We ran bond-order (force field) on zinc-blende gallium arsenide (#216) and found that its volume of the unit cell (8 atoms) is 181.7 Å³. When hexagonal Zr$_{3}$Zn (#187) is calculated with WC, the cell volume V (4 atoms) is 82.63 Å³. We ran PBE on rhombohedral GdLiS$_{2}$ (#166) and found that its volume of the unit cell (hexagonal axes) is 251.8 Å³ and its number of formula units Z is 3. We ran EAM (force field) on Fe3CoPtNi7 (Pmmm) and found that its unit cell volume is 135.2 Å³ and its number of atoms in the cell is 12. When trigonal Sn$_{3}$Ni$_{2}$ (#164) is calculated with MACE-MPA-0 (machine-learned potential), the cell volume V (Z = 1) is 97.03 Å³ and the volume per atom is 19.41 Å³. When tetragonal AgNiIr$_{10}$ (#139) is calculated with TM, the volume of the conventional unit cell is 336.5 Å³ and the number of atoms in the cell is 24. We ran r²SCAN on cubic Cu$_{7}$Nb (#225) and found that its cell volume is 404.5 Å³ and its number of atoms in the cell is 32. When W2AlC (P63/mmc) is calculated with mBEEF, the unit cell volume is 103.3 Å³ and the number of atoms in the cell is 8.